Simulation summary

CoHfSc (space group C2/m, no. 12) by r²SCAN -> N_3d(E$_{F}$) of Sc in states/(eV·Sc atom) 0.68, N_5d(E$_{F}$) of Hf in states/(eV·Hf atom) 0.72, N_3d(E$_{F}$) of Co in states/(eV·Co atom) 0.35
MgRhPd6 (space group P4/mmm) by r²SCAN -> N_4d(E$_{F}$) of Rh in states/(eV·Rh atom) 1.51, N_4d(E$_{F}$) of Pd in states/(eV·Pd atom) 0.88
Al$_{4}$AgCu$_{8}$ (space group Pmm2, no. 25) by r²SCAN -> N_3d(E$_{F}$) of Cu in states/(eV·Cu atom) 0.075, N_4d(E$_{F}$) of Ag in states/(eV·Ag atom) 0.045, N_3p(E$_{F}$) of Al in states/(eV·Al atom) 0.31
SnInMg$_{2}$La (space group Cmcm, no. 63) by r²SCAN -> N_5d(E$_{F}$) of La in states/(eV·La atom) 0.72, N_4f(E$_{F}$) of La in states/(eV·La atom) 0.074, N_5s(E$_{F}$) of In in states/(eV·In atom) 0.026, N_5p(E$_{F}$) of In in states/(eV·In atom) 0.30, N_5s(E$_{F}$) of Sn in states/(eV·Sn atom) 0.025, N_5p(E$_{F}$) of Sn in states/(eV·Sn atom) 0.23
Mg2AuZn (space group Fm-3m) by r²SCAN -> N_5d(E$_{F}$) of Au in states/(eV·Au atom) 0.043, N_3d(E$_{F}$) of Zn in states/(eV·Zn atom) 0.003
Zn$_{4}$PtPdTi$_{2}$ (space group P$\bar{4}$m2, no. 115) by r²SCAN -> N_3d(E$_{F}$) of Ti in states/(eV·Ti atom) 1.24, N_4d(E$_{F}$) of Pd in states/(eV·Pd atom) 0.10, N_5d(E$_{F}$) of Pt in states/(eV·Pt atom) 0.24, N_3d(E$_{F}$) of Zn in states/(eV·Zn atom) 0.013
CrMn$_{3}$S$_{8}$ (space group R$\bar{3}$m, no. 166) by r2SCAN+rVV10 -> N_3d(E$_{F}$) of Mn in states/(eV·Mn atom) 0.063, N_3d(E$_{F}$) of Cr in states/(eV·Cr atom) 0.45, N_3p(E$_{F}$) of S in states/(eV·S atom) 0.28
AlY$_{3}$C$_{3}$ (space group Pmma, no. 51) by r2SCAN+rVV10 -> N_4d(E$_{F}$) of Y in states/(eV·Y atom) 0.40, N_3p(E$_{F}$) of Al in states/(eV·Al atom) 0.25, N_2p(E$_{F}$) of C in states/(eV·C atom) 0.14
GaZnIrCa (space group Amm2, no. 38) by r²SCAN -> N_3d(E$_{F}$) of Ca in states/(eV·Ca atom) 0.23, N_5d(E$_{F}$) of Ir in states/(eV·Ir atom) 0.38, N_3d(E$_{F}$) of Zn in states/(eV·Zn atom) 0.010, N_4s(E$_{F}$) of Ga in states/(eV·Ga atom) 0.048, N_4p(E$_{F}$) of Ga in states/(eV·Ga atom) 0.46
In$_{3}$Au$_{2}$Ba$_{8}$ (space group Cmmm, no. 65) by r²SCAN -> N_5d(E$_{F}$) of Ba in states/(eV·Ba atom) 0.92, N_5d(E$_{F}$) of Au in states/(eV·Au atom) 0.054, N_5s(E$_{F}$) of In in states/(eV·In atom) 0.035, N_5p(E$_{F}$) of In in states/(eV·In atom) 0.93
AlZn$_{5}$Rh$_{6}$ (space group Cmmm, no. 65) by r²SCAN -> N_4d(E$_{F}$) of Rh in states/(eV·Rh atom) 0.57, N_3d(E$_{F}$) of Zn in states/(eV·Zn atom) 0.020, N_3p(E$_{F}$) of Al in states/(eV·Al atom) 0.19
LaC (space group C2/m, no. 12) by r2SCAN+rVV10 -> N_5d(E$_{F}$) of La in states/(eV·La atom) 0.55, N_4f(E$_{F}$) of La in states/(eV·La atom) 0.075, N_2p(E$_{F}$) of C in states/(eV·C atom) 0.21